Calculated properties

* Ba₃Sr₂CaO₆ (barium strontium calcium oxide) (C2/m, No. 12): HSE06 theoretical band gap 3.95 eV
* L12 MnNi₃, ε = +2% along [001], all other strain components zero: LDA theoretical band gap 0.00 eV [experimental value: unstrained MnNi3 (ordered fcc, Pm-3m): band gap = 0 eV (metallic, no gap)]